{"compound": "Li2SnF6", "space_group": "P-31m", "method": "r2SCAN", "net moment [μB/formula unit]": 0.00}
{"compound": "Hf2VSnSe8", "space_group": "No. 10", "method": "r2SCAN+rVV10", "remark": "not the ground state", "magnetic moment [μB per formula unit]": 1.15}
{"compound": "Ag2Ta2O7", "space_group": "No. 227", "method": "r2SCAN", "remark": "the magnetic order is undecided", "net magnetic moment [μB/formula unit]": 2.0}
{"compound": "Li2Cd2O3", "space_group": "No. 12", "method": "r2SCAN", "magnetic moment [μB per formula unit]": 0.00}
{"compound": "TiGa6", "space_group": "No. 194", "method": "r2SCAN", "net moment per formula unit [μB]": 0.00}
{"compound": "CuGa3P2Se2", "space_group": "No. 115", "method": "r2SCAN", "magnetic moment [μB per formula unit]": 0.00}
{"compound": "CsTh4As5", "space_group": "No. 166", "method": "PBE", "net moment [μB/formula unit]": 0.00}
{"compound": "Ca3Mn2O7", "space_group": "No. 63", "method": "B3LYP", "remark": "other calculations of this phase find no net moment", "net moment [μB/formula unit]": 6.0}